Q: What does r²SCAN give for La3RhPdPtSn3 [P-6]?
A: The energy above hull is 0.0 meV/atom, the cohesive energy is 5.15 eV/atom, the states at Fermi level is 0.31 per eV per atom, the unenhanced Sommerfeld coefficient is 6.57 mJ/(mol K²), the density is 9.18 g/cm³ and the formation energy with spin-orbit coupling is -1.056 eV/atom.

Task: estimate the r²SCAN result for hexagonal Ta4GaC2P [P-6m2, hexagonal].
Answer: energy above hull 37 meV/atom, cohesive energy 7.36 eV/atom, states at Fermi level 0.31 per eV per atom, unenhanced Sommerfeld coefficient 5.76 mJ/(mol K²), density 12.7 g/cm³ and formation energy with spin-orbit coupling -0.697 eV/atom

Q: What does r²SCAN give for rhombohedral Ni3Cu [R-3m, rhombohedral]?
A: The energy above hull is 123 meV/atom, the cohesive energy is 4.34 eV/atom, the states at Fermi level is 1.02 per eV per atom, the unenhanced Sommerfeld coefficient is 9.64 mJ/(mol K²) and the density is 9.25 g/cm³.

Task: estimate the r²SCAN result for orthorhombic Ba2Zn3Ge5 [Ibam, orthorhombic].
Answer: energy above hull 50 meV/atom, cohesive energy 3.17 eV/atom, states at Fermi level 0.28 per eV per atom, unenhanced Sommerfeld coefficient 6.6 mJ/(mol K²) and density 6.25 g/cm³